Within rev-vdW-DF2, ZrHfN2 (#123) is found to have a unit cell volume of 47.32 Å³ and a number of formula units Z of 1.
Within PW91, Ta2SiGe (#47) is found to have a unit cell volume of 66.27 Å³ and a number of formula units Z of 1.